First-principles data

* Ag3TeSe (R-3m, No. 166): r2SCAN+rVV10 imaginary part of the interband dielectric function at 0.5 eV 31, imaginary part of the interband dielectric function at 0.75 eV 31, imaginary part of the interband dielectric function at 1 eV 20, imaginary part of the interband dielectric function at 1.25 eV 6.0, imaginary part of the interband dielectric function at 1.5 eV 3.2, imaginary part of the interband dielectric function at 2 eV 3.4
* IrNiFe2Ge8 (Immm, No. 71): PBEsol magnetic moment 0.1 μB per atom
* corundum Al2O3, vacancy-assisted diffusion of substitutional Ca on Al sites, q=-4: RPA+ on HSE06's orbitals (remark: 2 of the search's elastic bands or relaxations gave no result, which could hide a lower path; The guest and the vacancy have formal charges of one sign, so they may repel, and be kept together only by the definition; this method missed its lab check) Em in the (0 0 1) plane 2.63 eV
* cubic AlAs(110)/orthorhombic V2MoO8(010): r2SCAN+rVV10 smallest cross-interface atomic separation 1.79 Å
* In5AgSe4S4 (P-42m, No. 111): r2SCAN+rVV10 highest phonon frequency ω_max 325 cm-1, highest Γ-point LO phonon wavenumber 325 cm-1, arithmetic mean of the phonon frequencies 160 cm-1, ΘD from the first moment of the phonon DOS 306 K, largest phonon band gap 36 cm-1, energy of zero-point lattice vibrations 29.7 meV per atom
* BaPb2O3 (Immm): HSE06 theoretical direct band gap 1.726 eV
* a-Mo–W–B (54 at.% Mo, 6 at.% W and 40 at.% B): r2SCAN (remark: a learned potential made the glass) mass density (ρ) 9.31 g cm⁻³
* Ba2MgSb2 (Cmc21): r2SCAN+rVV10 principal EFG component Vzz at the Mg site -0.76 ×10²¹ V/m², EFG asymmetry (Mg) 0.63, Mg quadrupolar coupling magnitude 3.63 MHz, highest NQR transition frequency for Mg 1.02 MHz